Simulation summary

| formula | symmetry | system | method | result |
|---|---|---|---|---|
| La$_2$Mg$_4$FePt | Amm2 | - | r²SCAN | N_5d(E$_F$) of La in states/(eV·La atom) 0.83; N_4f(E$_F$) of La in states/(eV·La atom) 0.099; N_3d(E$_F$) of Fe in states/(eV·Fe atom) 0.61; N_5d(E$_F$) of Pt in states/(eV·Pt atom) 0.12 |
| Sc2SnP | Cmcm | - | r²SCAN | real permittivity ε′ at 633 nm 11; ε$_2$ at 633 nm 15 |
| Ba3Pd4In2 | C2/m | - | r²SCAN | mean net atomic charge of Ba from Bader analysis 1.19 e; mean net atomic charge of Pd from Bader analysis -0.90 e; mean net atomic charge of In from Bader analysis 0.00 e |
| Fd-3m ZnGa2O4(110) on Pm-3m RbAu(110) | - | - | r2SCAN+rVV10 | interface separation energy 1.18 J m-2; smallest cross-interface atomic separation 2.45 Å; dipole-induced potential shift at the interface 1.76 eV |
| ordered Hg$_{0.5}$Zn$_{0.5}$Te | P-4m2 | - | r²SCAN | calculated bandgap energy 0.5 eV |
| PrNiGe$_2$ | Cmcm | - | r²SCAN | germanium 4p occupation number per atom 2.8; Ge 4p-band center vs. E$_F$ (occupied states) -3.23 eV |
| VPd$_2$Au$_6$ | C2/m | - | r²SCAN | magnitude of C$_Q$(Pd) 44.6 MHz; position of the highest-frequency peak in the palladium NQR spectrum 13.3 MHz |
| PtSSe | C2/m | +2.4% biaxial strain in the (100) plane | rev-vdW-DF2 | lowest zone-centre optic mode frequency (negative when imaginary) 94.05 cm-1 |